DFT results

Ge4Mo3Zr2 [P21/c]; PET-OMat-S (machine-learned potential); conventional cell volume (Z = 2): 303.4 Å³
HfSe8Zr3 [P-43m]; MACE-MPA-0 (machine-learned potential); conventional cell volume: 291.6 Å³; number of formula units Z: 1
RuTi2V2 [I4/mmm]; r²SCAN; conventional cell volume (Z = 2): 148.2 Å³
MnSb2Sr [P4/nmm]; r²SCAN+rVV10; conventional cell volume (Z = 2): 223.1 Å³; volume per atom: 27.89 Å³
wolframite-type manganese molybdate [P2/c]; r²SCAN+U+rVV10; conventional cell volume: 135.6 Å³; number of atoms in the cell: 12
B5InN5P [P3m1]; r²SCAN+D3(BJ); conventional cell volume: 126.6 Å³; number of atoms in the cell: 12
As4Ga5Sb [Cm]; PET-OMat-S (machine-learned potential); conventional cell volume: 499.9 Å³; number of formula units Z: 2
Al9Fe2 [P21/c]; r²SCAN; conventional cell volume (Z = 2): 328.7 Å³; volume per atom: 14.94 Å³
Zr4SnC2Sb [P-6m2]; HSE06; conventional cell volume (Z = 1): 142.3 Å³; volume per atom: 17.79 Å³
HfZr2PtS8 [C2/m]; r²SCAN; conventional cell volume (24 atoms): 538.7 Å³; volume per atom: 22.45 Å³
Br6Ge2Mn [C2/m]; r²SCAN+U+rVV10; conventional cell volume: 511.9 Å³; number of atoms in the cell: 18; volume per atom: 28.44 Å³
AlH4Rb [I-4m2]; PET-OMAD-S (machine-learned potential); conventional cell volume (12 atoms): 198.4 Å³
Cl2CuF2K2 [Cmce]; r²SCAN+U; conventional cell volume: 562.0 Å³; number of atoms in the cell: 28
CsCl-type RuV; HISS; conventional cell volume (2 atoms): 25.97 Å³
zirconium titanate [P-4m2]; PET-MAD-S 1.6 (machine-learned potential); conventional cell volume (6 atoms): 63.69 Å³
As2Ca3La3PS3 [Cm]; HSE06; conventional cell volume: 636.2 Å³; number of atoms in the cell: 24